Computed values

| Crystal | Symmetry | Functional | Result |
|---|---|---|---|
| orthorhombic Hf3PtC | #63 | r2SCAN | Bader volume averaged over Hf sites 14.3 Å^3; Bader volume averaged over Pt sites 27.8 Å^3; Bader volume averaged over C sites 14.3 Å^3 |
| La2IrGe3 | P6/mmm | r2SCAN | Bader volume averaged over La sites 22.2 Å^3; Bader volume averaged over Ir sites 26.6 Å^3; Bader volume averaged over Ge sites 22.2 Å^3 |
| tetragonal Ag2AuZn5 | #139 | r2SCAN | Bader volume averaged over Ag sites 17.5 Å^3; Bader volume averaged over Au sites 21.0 Å^3; Bader volume averaged over Zn sites 13.1 Å^3 |
| orthorhombic Y4PdS2 | #63 | r2SCAN | Bader volume averaged over Y sites 18.3 Å^3; Bader volume averaged over Pd sites 39.5 Å^3; Bader volume averaged over S sites 27.2 Å^3 |
| orthorhombic EuPdZn | #62 | r2SCAN | Bader volume averaged over Eu sites 20.0 Å^3; Bader volume averaged over Pd sites 25.1 Å^3; Bader volume averaged over Zn sites 17.7 Å^3 |
| trigonal ordered Mg0.5Cd0.5Se | #156 | r2SCAN+rVV10 | Bader volume averaged over Mg sites 6.9 Å^3; Bader volume averaged over Cd sites 21.7 Å^3; Bader volume averaged over Se sites 40.1 Å^3 |
| tetragonal Sr12Sn4N3 | #123 | r2SCAN | Bader volume averaged over Sr sites 22.1 Å^3; Bader volume averaged over Sn sites 61.5 Å^3; Bader volume averaged over N sites 21.2 Å^3 |
| monoclinic Ag3PuI2F6 | #12 | r2SCAN+U | Bader volume averaged over Ag sites 22.9 Å^3; Bader volume averaged over Pu sites 14.9 Å^3; Bader volume averaged over I sites 40.8 Å^3; Bader volume averaged over F sites 16.3 Å^3 |
| HgP15 | P-1 | r2SCAN+rVV10 | Bader volume averaged over Hg sites 27.6 Å^3; Bader volume averaged over P sites 20.5 Å^3 |
| ThSi2-type BaGe2 | - | r2SCAN | Bader volume averaged over Ba sites 28.0 Å^3; Bader volume averaged over Ge sites 28.3 Å^3 |
| C15H12N4O | P-1 | r2SCAN+rVV10 | Bader volume averaged over C sites 9.5 Å^3; Bader volume averaged over H sites 5.9 Å^3; Bader volume averaged over O sites 13.5 Å^3; Bader volume averaged over N sites 15.2 Å^3 |
| rhombohedral Ni2Fe3Sb(PO4)6 | #146 | r2SCAN+U | Bader volume averaged over Ni sites 10.4 Å^3; Bader volume averaged over Fe sites 7.4 Å^3; Bader volume averaged over Sb sites 8.7 Å^3; Bader volume averaged over P sites 2.8 Å^3; Bader volume averaged over O sites 15.0 Å^3 |
| rhombohedral Na2Co3Cl8 | #166 | r2SCAN+U | Bader volume averaged over Na sites 9.6 Å^3; Bader volume averaged over Co sites 10.7 Å^3; Bader volume averaged over Cl sites 29.2 Å^3 |
| Ca2Y2Au3 | R-3m | r2SCAN | Bader volume averaged over Ca sites 14.5 Å^3; Bader volume averaged over Y sites 18.8 Å^3; Bader volume averaged over Au sites 38.9 Å^3 |
| rhombohedral MgCr3(SO4)6 | #146 | r2SCAN+U | Bader volume averaged over Mg sites 4.6 Å^3; Bader volume averaged over Cr sites 7.4 Å^3; Bader volume averaged over S sites 3.4 Å^3; Bader volume averaged over O sites 15.1 Å^3 |
| orthorhombic SrAg2InGe | #44 | r2SCAN | Bader volume averaged over Sr sites 20.0 Å^3; Bader volume averaged over Ag sites 24.1 Å^3; Bader volume averaged over In sites 23.7 Å^3; Bader volume averaged over Ge sites 25.1 Å^3 |
| tetragonal FePt9Al2 | #123 | r2SCAN | Bader volume averaged over Fe sites 9.5 Å^3; Bader volume averaged over Pt sites 17.4 Å^3; Bader volume averaged over Al sites 5.1 Å^3 |
| triclinic C6H6N4O3Pb | #2 | r2SCAN+rVV10 | Bader volume averaged over Pb sites 22.1 Å^3; Bader volume averaged over C sites 8.9 Å^3; Bader volume averaged over O sites 16.4 Å^3; Bader volume averaged over N sites 13.7 Å^3; Bader volume averaged over H sites 4.2 Å^3 |
| orthorhombic CuPtSbS3 | #19 | r2SCAN | Bader volume averaged over Cu sites 13.2 Å^3; Bader volume averaged over Pt sites 19.9 Å^3; Bader volume averaged over Sb sites 21.9 Å^3; Bader volume averaged over S sites 21.2 Å^3 |
| tetragonal Zr9Co2P4 | #127 | r2SCAN | Bader volume averaged over Zr sites 16.8 Å^3; Bader volume averaged over Co sites 16.2 Å^3; Bader volume averaged over P sites 21.2 Å^3 |
| orthorhombic YMnFe | #74 | r2SCAN | Bader volume averaged over Y sites 16.3 Å^3; Bader volume averaged over Mn sites 19.0 Å^3; Bader volume averaged over Fe sites 19.7 Å^3 |
| cubic FeRuRhGa | #216 | r2SCAN | Bader volume averaged over Fe sites 10.0 Å^3; Bader volume averaged over Ru sites 16.1 Å^3; Bader volume averaged over Rh sites 16.1 Å^3; Bader volume averaged over Ga sites 11.0 Å^3 |
| hexagonal Y3PtZn3Ge2 | #189 | r2SCAN | Bader volume averaged over Y sites 15.7 Å^3; Bader volume averaged over Pt sites 26.4 Å^3; Bader volume averaged over Zn sites 16.3 Å^3; Bader volume averaged over Ge sites 27.1 Å^3 |
| orthorhombic Au2Al | #62 | r2SCAN | Bader volume averaged over Au sites 21.5 Å^3; Bader volume averaged over Al sites 6.4 Å^3 |